Calculations on monoclinic ZrCaGeO5 in C2/c with r2SCAN yield a splitting of the top two valence bands of 0.06 eV.

Calculations on spinel Y2CaS4 with r²SCAN+rVV10 yield a splitting of the top two valence bands of 0.00 eV.

With r2SCAN, we obtain for PbSO3 in Pnma a splitting of the top two valence bands of 0.00 eV.

Calculations on trigonal BaCeAs2O8 in P-3 with r2SCAN yield a splitting of the top two valence bands of 0.00 eV.

With r²SCAN+rVV10, we obtain for monoclinic C14H10O8 in C2/c a splitting of the top two valence bands of 0.08 eV.

With r2SCAN, we obtain for orthorhombic LaSrLiO3 in Pnma a splitting of the top two valence bands of 0.00 eV.

Calculations on orthorhombic PtTlLiO4 in Imma with r2SCAN yield a splitting of the top two valence bands of 0.10 eV.

Calculations on trigonal Y2HoN3 in P-3m1 with r2SCAN yield a splitting of the top two valence bands of 0.00 eV.

Calculations on hexagonal barium aluminate in P63 with r2SCAN yield a splitting of the top two valence bands of 0.00 eV.

Calculations on monoclinic Zn2Na3SbO6 in C2/m with r2SCAN yield a splitting of the top two valence bands of 0.00 eV.

Calculations on monoclinic ZrLiKTe3 in P21/m with r²SCAN+rVV10 yield a splitting of the top two valence bands of 0.00 eV.

Calculations on TlAcSeS in R3m with r²SCAN+rVV10 yield a splitting of the top two valence bands of 0.91 eV.

With r2SCAN, we obtain for trigonal ZrSrTeO6 in P312 a splitting of the top two valence bands of 0.10 eV.

With r²SCAN+rVV10, we obtain for orthorhombic ZrBa2S4 in Pnma a splitting of the top two valence bands of 0.00 eV.

With r²SCAN+rVV10, we obtain for rhombohedral C9H6N12S4Zn4 in R3m a splitting of the top two valence bands of 0.00 eV.

Calculations on Na3Er2TmTe6 in C2/m with r²SCAN+rVV10 yield a splitting of the top two valence bands of 0.00 eV.

Calculations on triclinic Sc(OH)I2·5H2O in P-1 with r²SCAN+rVV10 yield a splitting of the top two valence bands of 0.24 eV.

With r²SCAN+rVV10, we obtain for monoclinic HfLa2Cs2Se6 in C2/m a splitting of the top two valence bands of 0.00 eV.

Calculations on orthorhombic GaNa3Br4 in Cmmm with r²SCAN+rVV10 yield a splitting of the top two valence bands of 1.46 eV.

Calculations on rhombohedral InPb4Sb3O13 in R3m with r2SCAN yield a splitting of the top two valence bands of 0.00 eV.

Calculations on tetragonal CaSr2BN3 in P4/mmm with r2SCAN yield a splitting of the top two valence bands of 0.00 eV.

With r2SCAN, we obtain for trigonal Cu2CaSrAs2 in P-3m1 a splitting of the top two valence bands of 0.00 eV.

Calculations on tetragonal AuAg2AsS4 in I-4 with r2SCAN yield a splitting of the top two valence bands of 0.00 eV.

Calculations on Na2PtS2 in Cmc21 with r2SCAN yield a splitting of the top two valence bands of 0.00 eV.